Ag2ZnSnTe3S (Cm), holes by HSE06 + SOC -> thermoelectric power (TEP) at 600 K with doping of 1e+18 per cubic centimetre 397 uV/K, thermoelectric power (TEP) at 600 K with doping of 1e+19 per cubic centimetre 365 uV/K, thermoelectric power (TEP) at 600 K with doping of 1e+20 per cubic centimetre 204 uV/K, thermoelectric power (TEP) at 600 K with doping of 1e+21 per cubic centimetre 85 uV/K